DFT results

Calculations on TlMoCl5 in P-1 with r2SCAN+U+rVV10 yield an energy above hull (E_hull) of 62 meV/atom, a mass per unit volume of 4.39 g/cm^3 and a ΔEf with SOC of -1.088 eV/atom.